Simulation summary

HSE06+D3 gives tetragonal Be2SbI in I-42d, No. 122 a total magnetic moment per atom of 0.00 μB per atom.

DFT (r2SCAN) gives orthorhombic AmPN3 in C2221, No. 20 a cell volume per atom of 13.2 Å³/atom.

DFT (r2SCAN) gives Zr4NbC5 in I4/mmm a root mean square atomic displacement (Zr, ∥ c, 298 K) of 0.049 Å, an rms thermal displacement of Zr atoms normal to the c axis at 298 K of 0.048 Å, a root mean square atomic displacement (Nb, ∥ c, 298 K) of 0.052 Å, an rms thermal displacement of Nb atoms normal to the c axis at 298 K of 0.069 Å, a root mean square atomic displacement (C, ∥ c, 298 K) of 0.060 Å and an rms thermal displacement of C atoms normal to the c axis at 298 K of 0.061 Å.

SCAN gives TiNiAgAl in F-43m (at 8 GPa) a cell volume per atom of 13.6 Å³/atom.

DFT (r2SCAN) gives trigonal GaAlNSb in P3m1, No. 156 a 589 nm reflectivity of 15.22 %, a refractive index at 589 nm of 2.057, a 589 nm extinction coefficient of 0.600, a refractive index at 193 nm of 1.557 and a 193 nm extinction coefficient of 2.366.

hybrid DFT (HSE06) predicts that Ba 3d5/2 core-level photoemission in tetragonal BaAgTeF in P4/nmm, No. 129 has a binding energy below the valence band edge of 775.85 eV.

r2SCAN+rVV10 gives a-Zr0.61Nb0.39Ox (remark: a learned potential made the glass) a minimum thermal conductivity at room temperature (Cahill-Pohl model) of 1.0 W/(m K), a glass-limit thermal conductivity from Cahill's formula for T ≫ ΘD of 1.2 W/(m K), a P-wave velocity VP of 5.55 km s⁻¹ and a transverse sound velocity of 2.95 km s⁻¹.

r2SCAN+rVV10 gives a tetragonal CoSn2(110)/rhombohedral InSe(0001) junction a shortest distance across the interface of 3.38 Å and an interfacial dipole energy of 0.00 eV.

PET-OMAD-S (machine-learned potential) gives CaYIr2Rh2 in Imm2 an incompressibility of 166 GPa.

vdW-DF2 predicts that tetragonal LaCrO4 in I41/a, No. 88 has a density of states within about 0.4 eV of the Fermi energy of 0.373 states/eV per atom, a spin polarisation in the vicinity of the Fermi level of 98.73 % and a largest on-site spin moment of 0.860 μB.

DFT (r2SCAN) gives t-LaVO4 (at 300 K) a lattice contribution to the thermal conductivity parallel to a of 7.1 W/(m K), a lattice thermal conductivity along the b axis of 7.1 W/(m K) and a phonon thermal conductivity parallel to c of 9.9 W/(m K).

r2SCAN+U gives monoclinic Ca3CoO6 in C2, No. 5 a hole effective mass along the b axis of 9.4 m₀, a hole effective mass at 9° from the normal to the bc plane of 9.6 m₀ and a hole band mass in a direction inclined at 9° to [001] of 33 m₀.